Simulation summary

PET-OMAD, quasi-harmonic to first order, at constant pressure, on a structure that the potential relaxed and DFT didn't predicts that cubic Rh6MgSc4Ge6 (#229) has a molar heat capacity C_p at room temperature using a machine-learning force field of 405 J/(mol K).

a learned potential, quasi-harmonic to first order, at constant pressure, on a structure that the potential relaxed and DFT didn't gives rhombohedral Cu3YTe3 (#148) a molar heat capacity C_p at room temperature using a machine-learning force field of 174.3 J/(mol K).

a learned potential, quasi-harmonic to first order, at constant pressure, on a structure that the potential relaxed and DFT didn't gives Ca4MgRh6Sb6 (Im-3m) a molar heat capacity C_p at room temperature using a machine-learning force field of 410 J/(mol K).

a learned potential, quasi-harmonic to first order, at constant pressure, on a structure that the potential relaxed and DFT didn't gives cubic cesium sulfide (Cs2S) (#225) a molar heat capacity C_p at room temperature using a machine-learning force field of 75.9 J/(mol K).

a learned potential, quasi-harmonic to first order, at constant pressure, on a structure that the potential relaxed and DFT didn't gives rhombohedral MnNi3O4 (#166) a molar heat capacity C_p at room temperature using a machine-learning force field of 166.4 J/(mol K).

PET-OMat, quasi-harmonic to first order, at constant pressure (on a structure that the potential relaxed and DFT didn't) predicts that orthorhombic Ti2HfC (#65) has a molar heat capacity C_p at room temperature using a machine-learning force field of 83.2 J/(mol K).

PET-OMAD, quasi-harmonic to first order, at constant pressure (on a structure that the potential relaxed and DFT didn't) predicts that tetragonal WTa2B2 (#127) has a molar heat capacity C_p at room temperature using a machine-learning force field of 101.0 J/(mol K).

PET-OMAD, quasi-harmonic to first order, at constant pressure (on a structure that the potential relaxed and DFT didn't) predicts that Ca2PdCu2Zn4 (C2/m) has a molar heat capacity C_p at room temperature using a machine-learning force field of 217.8 J/(mol K).

PET-OMAD, quasi-harmonic to first order, at constant pressure, on a structure that the potential relaxed and DFT didn't predicts that LiPd3H4 (Pm-3m) has a molar heat capacity C_p at room temperature using a machine-learning force field of 138.4 J/(mol K).

PET-OMAD, quasi-harmonic to first order, at constant pressure (on a structure that the potential relaxed and DFT didn't) gives WC-type zirconium monotelluride (ZrTe) a molar heat capacity C_p at room temperature using a machine-learning force field of 48.2 J/(mol K).

a learned potential, quasi-harmonic to first order, at constant pressure, on a structure that the potential relaxed and DFT didn't gives Cd2SiO4 (Fddd) a molar heat capacity C_p at room temperature using a machine-learning force field of 129.5 J/(mol K).

a learned potential, quasi-harmonic to first order, at constant pressure, on a structure that the potential relaxed and DFT didn't gives orthorhombic Ga5Zn2Au4Ca3 (#71) a molar heat capacity C_p at room temperature using a machine-learning force field of 346 J/(mol K).

a learned potential, quasi-harmonic to first order, at constant pressure, on a structure that the potential relaxed and DFT didn't gives hexagonal Nb2Zr3Ge3B (#193) a molar heat capacity C_p at room temperature using a machine-learning force field of 202.5 J/(mol K).

PET-OMat, quasi-harmonic to first order, at constant pressure (on a structure that the potential relaxed and DFT didn't) gives AcPO4 (Cmcm) a molar heat capacity C_p at room temperature using a machine-learning force field of 105.6 J/(mol K).

a learned potential, quasi-harmonic to first order, at constant pressure, on a structure that the potential relaxed and DFT didn't gives trigonal Mg2LuLiSi2 (#164) a molar heat capacity C_p at room temperature using a machine-learning force field of 137.4 J/(mol K).

a learned potential, quasi-harmonic to first order, at constant pressure, on a structure that the potential relaxed and DFT didn't predicts that monoclinic IrCo3As4 (#6) has a molar heat capacity C_p at room temperature using a machine-learning force field of 189.6 J/(mol K).